First-principles data

When SrLa₂Te₄ (I-42d) is calculated with r²SCAN, the net magnetic moment is 0.00 μB per formula unit.
When CaMg₂AsP (P3m1) is calculated with r²SCAN, the net magnetic moment is 0.00 μB per formula unit.
When LaCoNb2O7Cl (P4/mmm) is calculated with r²SCAN (remark: another spin order may be lower), the net magnetic moment is 3.0 μB per formula unit.
We ran HSE on AgMg₂GaTe₄ (I-42m) and found that its net magnetic moment is 0.00 μB per formula unit.
When V₆InGa (Pm-3) is calculated with r²SCAN, the net magnetic moment is 0.00 μB per formula unit.
We ran GGA-PBEsol on BaSr₂CrF₈ (P-1) and found that its net magnetic moment is 4.00 μB per formula unit.
When CN (R-3m) is calculated with r²SCAN, the net magnetic moment is 0.00 μB per formula unit.
We ran HSE on MnCo₅ (P4/mmm) (remark: doubtful) and found that its net magnetic moment is 12.85 μB per formula unit.